Simulation summary

## RbScTe2 (P63/mmc)
HISS+SOC results
calculated minimum vertical band gap: 2.344 eV

## CuSiO3 (Pmma), uniaxial [010] strain of +1.5%
r2SCAN+D3(BJ) results
remark: not the ground state
largest Si–ligand distance in the first coordination shell: 1.669 angstrom
strain averaged over the two transverse directions: -0.391 %

## zinc-blende Si0.5Ge0.5 (F-43m), complex formed by B on the Si site and a Ge vacancy, alloy with ordered site occupancy
HSE results
remark: B_Si–v_Ge(-2) can rearrange into a lower defect; B_Si(-1) can rearrange into a lower defect; v_Ge(-3) can rearrange into a lower defect
E_b for n-type limit, E_F = E_c (energy cost of separating the pair): -0.67 eV

## TiCu4ZnAl2 (I41/amd)
r²SCAN results
volume-specific absorption cross-section σ_abs/V of a small sphere in H₂O (400–700 nm): 13 μm²/μm³
volume-specific absorption cross-section σ_abs/V of a small sphere in H₂O (700–1350 nm): 4.2 μm²/μm³

## Mg2TiRh4In (P4/mmm)
r²SCAN results
Ti 3d PDOS at E_F (states/eV/Ti atom): 0.29
Rh 4d PDOS at E_F (states/eV/Rh atom): 0.24
In 5s PDOS at E_F (states/eV/In atom): 0.013
In 5p PDOS at E_F (states/eV/In atom): 0.19

## trigonal La2O3(0001) on top of cubic TiN(100)
r2SCAN+rVV10 results
remark: this method missed its lab check
out-of-plane ε_∞ of the film: 4.42

## ScTi2Ga4 (I4/mmm), Ga vacancy hopping, path: the easiest that leads in all three directions
r2SCAN on a learned potential's paths results
migration barrier E_m for 3D percolation: 0.81 eV

## FrNi(CO3)2 (R-3)
r2SCAN+U results
Fr-site V_zz: -51.5 ×10²¹ V/m²
asymmetry parameter η of the Fr EFG tensor: 0.00
Ni-site V_zz: 0.09 ×10²¹ V/m²
asymmetry parameter η of the Ni EFG tensor: 0.01
magnitude of C_Q(Ni): 0.352 MHz
highest nuclear quadrupole resonance frequency of nickel: 0.176 MHz